DFT results

Compound  Space group  Method  Result
NiAuAg2  R3m  DFT (PBEsol)  unit-cell volume (hexagonal axes, 12 atoms) 182.6 Å³
AlWCo4  F-43m  DFT (PBEsol)  unit-cell volume 274.4 Å³; number of atoms in the cell 24